According to HSE06+D3, CuSi2P3 in Imm2 has a calculated Eg of 0.21 eV.